compound	symmetry	theory	density of states at the Fermi level [per eV per atom]
ZnY8	I4/mmm, tetragonal	r2SCAN	1.10
Ca3Pd5Al6	Pmmn	r2SCAN	0.44
AlAgBa2	P21/m, monoclinic	r2SCAN	0.48
Y3AgGa2	P4/mmm	r2SCAN	0.64
Zn2Ga8Al3	Cmmm	r2SCAN	0.30
W3V3B4	Amm2, orthorhombic	r2SCAN	0.46
Ca2PtGa10	I4/mmm	r2SCAN	0.26
Cu6Mg6Sr	Immm, orthorhombic	r2SCAN	0.42
GaZnIrCo	F-43m, cubic	r2SCAN	0.23
PuCsCl14	C2, monoclinic	r2SCAN+rVV10	0.21
Au3MgCa2	P-3m1, trigonal	r2SCAN	0.51
Cu2GeSe4	I-42m, tetragonal	r2SCAN	0.80
Ca3NiGe3	C2/m	r2SCAN	0.35
InAu6CuBa2	C2/m, monoclinic	r2SCAN	0.39
Ga4AgMg3	Immm, orthorhombic	r2SCAN	0.29
Ga3Ni2Fe	P4/mmm, tetragonal	r2SCAN	0.35